Compound & Symmetry & Functional & Absorption of a small sphere in water (400 to 700 nm) [μm²/μm³] & Absorption of a small sphere in water (700 to 1350 nm) [μm²/μm³] \\
\hline
Mg5Rh2 & #166 & r²SCAN & 21 & 5.6 \\
HfTi3Zn2 & #99 & r²SCAN & 14 & 4.2 \\